At the derived from AMSET without the carriers' screening of phonons (r2SCAN's bands fitted to HSE06's, with spin-orbit coupling), and from the phonons' Boltzmann equation (r2SCAN+rVV10) level, ordered Cs$_{1.5}$Na$_{0.5}$S (P2$_{1}$/m, monoclinic) (temperature: 300) shows a peak figure of merit with electrons at 600 K for the lattice scaled from 300 K of 0.211.
According to derived from AMSET without the carriers' screening of phonons (r2SCAN's bands fitted to HSE06's, with spin-orbit coupling), and from the phonons' Boltzmann equation (r2SCAN+rVV10), Se5S (P2/c) (temperature: 600, bands: hse06, carriers: electrons, doping: 19) has a peak figure of merit with electrons at 600 K for the lattice scaled from 300 K of 2.10.
According to derived from AMSET without the carriers' screening of phonons (r2SCAN's bands fitted to HSE06's, with spin-orbit coupling), and from the phonons' Boltzmann equation (r2SCAN+rVV10), OsW2Te4 (P-1) (temperature: 300) has a peak figure of merit with electrons at 600 K for the lattice scaled from 300 K of 0.71.